First-principles data

formula  space group  case  theory  remark  result  experimental value
C26H14Cl2N2O4  P-1  -  r2SCAN+rVV10  -  elastic stiffness constant C24 3.4 GPa; elastic stiffness constant C25 -0.8 GPa; elastic stiffness constant C26 -1.3 GPa; elastic stiffness constant C34 44.3 GPa; elastic stiffness constant C35 19.1 GPa; elastic stiffness constant C36 2.3 GPa  -
SrNb2O6  Pbam  electrons  HSE06 + spin-orbit coupling  -  Seebeck coefficient at 900 K and a carrier concentration of 1e+18 cm⁻³ -649 uV/K; Seebeck coefficient at 900 K and a carrier concentration of 1e+19 cm⁻³ -451 uV/K; Seebeck coefficient at 900 K and a carrier concentration of 1e+20 cm⁻³ -258 uV/K; Seebeck coefficient at 900 K and a carrier concentration of 1e+21 cm⁻³ -95 uV/K  -
HfSiO4  I4_1/amd  B dopant on an O site, in the growth environment that most promotes this defect  r2SCAN with HSE06 band edges  further charges may be stable  formation energy in the +3 charge state with the Fermi level at the valence band maximum -6.20 eV; formation energy in the 0 charge state with the Fermi level at the valence band maximum 5.75 eV; formation energy in the -1 charge state with the Fermi level at the valence band maximum 10.27 eV; formation energy in the -2 charge state with the Fermi level at the valence band maximum 15.76 eV  -
hexagonal TaB2  -  -  DFT-r2SCAN  -  a-axis thermal pressure coefficient at 300 K 5.7 MPa/K; temperature derivative of thermal pressure in the b direction at 300 K 5.7 MPa/K; thermal pressure slope ∂Pth/∂T along c at 300 K 7.7 MPa/K  -
CaClI  C2/m  -  PBE0  -  calculated electronic band gap 6.3 eV  -
Cu7S4  Pnma  -  DFT-r2SCAN  -  average Bader volume of Cu 12.5 Å3; average Bader volume of S 19.8 Å3  -
Ru3Ta2Y  P4/mmm  -  DFT-r2SCAN  -  Fermi-level DOS including spin-orbit effects 0.30 per eV per atom; cohesive energy Ec including the spin-orbit interaction 6.70 eV/atom  -
β-Ga2Se3  -  -  DFT-r2SCAN  -  Raman shift Δν̃ of the most intense peak 149 cm⁻¹; strongest Raman peak area as % of total spectral area 42; Raman efficiency (strongest line) 3200 ×10⁻⁹ per cm per sr; combined scattering efficiency of all Raman-active modes 7700 ×10⁻⁹ per cm per sr; average electronic dielectric constant 6.94  Ga2Se3 (phase not stated): electronic permittivity 8.9
In2Te2S  Imm2  -  DFT-r2SCAN  -  powder d_eff 56.5 pm/V; max. d_SHG (all polarizations parallel) 89.9 pm/V; Miller's delta 0.181 pm/V  -
Pt5AuZn6  Cmmm  -  DFT-r2SCAN  -  volume-normalised absorption cross-section of a small spherical particle in water over 400–700 nm 21 μm²/μm³; volume-normalised absorption cross-section of a small spherical particle in water over 700–1350 nm 5.4 μm²/μm³  -
SnGa4Sb2Te  I-42m  -  r2SCAN+rVV10  -  enthalpy of formation -0.2 eV/atom  -
Mo2AgYO8  C2/m  -  DFT-r2SCAN  -  m* of holes at 14° from the normal to (100) 1.0 m_e; hole mass 14° off the c-axis 5.5 m_e  -